r2SCAN with spin–orbit coupling gives hole transport in K₂ZrB₂O₆ in No. 166 a Seebeck coefficient (1e+18 cm⁻³ doping, 600 K) of 693 μV/K, a Seebeck coefficient (1e+19 cm⁻³ doping, 600 K) of 494 μV/K, a Seebeck coefficient (1e+20 cm⁻³ doping, 600 K) of 297 μV/K and a Seebeck coefficient (1e+21 cm⁻³ doping, 600 K) of 108 μV/K.
HSE06 with spin–orbit coupling predicts that hole transport in CsBrF₆ (cesium hexafluorobromate(V)) in No. 148 (remark: The holes are so heavy that they may hop rather than move in bands, which the calculation assumes) has a Seebeck coefficient (1e+18 cm⁻³ doping, 600 K) of 830 μV/K, a Seebeck coefficient (1e+19 cm⁻³ doping, 600 K) of 631 μV/K, a Seebeck coefficient (1e+20 cm⁻³ doping, 600 K) of 432 μV/K and a Seebeck coefficient (1e+21 cm⁻³ doping, 600 K) of 231 μV/K.